{"compound": "gadolinium nickelate", "space_group": "R-3c", "method": "r2SCAN+U", "resistivity times mean free path along worst axis [×10⁻¹⁶ Ω m²]": 35.6, "spin polarisation of current [%]": 100}
{"compound": "CaLa6Zn5", "space_group": "Cmmm", "method": "r²SCAN", "resistivity times mean free path along worst axis [×10⁻¹⁶ Ω m²]": 30.9}
{"compound": "Ni3FeSn2(PO4)6", "space_group": "R3", "method": "r2SCAN+U", "resistivity times mean free path along worst axis [×10⁻¹⁶ Ω m²]": 185, "spin polarisation of current [%]": 100}
{"compound": "Sc5CoIn2", "space_group": "Pbam", "method": "r²SCAN", "resistivity times mean free path along worst axis [×10⁻¹⁶ Ω m²]": 45.5}
{"compound": "CaMg6Ag6", "space_group": "Immm", "method": "r²SCAN", "resistivity times mean free path along worst axis [×10⁻¹⁶ Ω m²]": 14.7}
{"compound": "Ca2AgGe2", "space_group": "C2/m", "method": "r²SCAN", "resistivity times mean free path along worst axis [×10⁻¹⁶ Ω m²]": 50.9}
{"compound": "AgSb2Se4", "space_group": "C2/m", "method": "r2SCAN+rVV10", "resistivity times mean free path along worst axis [×10⁻¹⁶ Ω m²]": 51.3}
{"compound": "Hf2AsS2", "space_group": "R-3m", "method": "r2SCAN+rVV10", "resistivity times mean free path along worst axis [×10⁻¹⁶ Ω m²]": 410}
{"compound": "Mg17InAl11", "space_group": "Cm", "method": "r²SCAN", "resistivity times mean free path along worst axis [×10⁻¹⁶ Ω m²]": 19.1}
{"compound": "SrCu5Ga2", "space_group": "Immm", "method": "r²SCAN", "resistivity times mean free path along worst axis [×10⁻¹⁶ Ω m²]": 15.6}
{"compound": "La2Ru3B5", "space_group": "C2", "method": "r²SCAN", "resistivity times mean free path along worst axis [×10⁻¹⁶ Ω m²]": 59.6}
{"compound": "Cu3Au2Al2", "space_group": "C2/m", "method": "r²SCAN", "resistivity times mean free path along worst axis [×10⁻¹⁶ Ω m²]": 13.0}